Within r2SCAN+U, monoclinic Cr3Sr5O12F (P2_1, No. 4) is found to have a per-axis rms displacement of Sr atoms from equilibrium at 298 K of 0.098 Å, a per-axis rms displacement of Cr atoms from equilibrium at 298 K of 0.083 Å, a per-axis rms displacement of O atoms from equilibrium at 298 K of 0.125 Å and a per-axis rms displacement of F atoms from equilibrium at 298 K of 0.156 Å.
tetragonal PtVNb6(1 0 0) surface (I4/mmm, No. 139) (9.1 Å thin film) was studied in r2SCAN, where its calculated band gap Eg equals 0.0 eV.
Within r2SCAN+rVV10 and r2SCAN, hexagonal ordered W0.75Mo0.25Te2 (P-6m2, No. 187) is found to have a piezoelectric stress coefficient e33 maximized over crystal orientation of 0.05 C/m², a largest longitudinal piezoelectric charge coefficient of 0.4 pC/N, a largest shear piezoelectric strain coefficient of 0.9 pC/N, a magnitude of the hydrostatic piezoelectric coefficient dh of 0.0 pC/N, a highest longitudinal piezoelectric coefficient g of 2.6 mV m/N and a maximum k_t² of 0.0 %.
A sheet of Cr2Se2ClI (Pmm2) (1 layer) was studied in HSE06, where its net spin moment equals 1.0 μB/atom.
Within PBEsol, tetragonal GaMoTi4 (P4/mcc, No. 124) is found to have a B0 of 132 GPa.
ScTiMo2C3 (Cm) was studied in r2SCAN, where its real part of the dielectric function at 633 nm equals 3.5 and its imaginary relative permittivity (2nk) at 633 nm equals 19.
Within r2SCAN, Sc2InSb (I-4m2) is found to have a reflectance (λ = 450 nm) of 53 %, a reflectance (λ = 550 nm) of 50 %, a reflectance (λ = 633 nm) of 51 % and a reflectance (λ = 650 nm) of 52 %.
Within r2SCAN, rhombohedral UTm6O12 (R-3, No. 148) is found to have a splitting of the top two valence bands of 0.01 eV.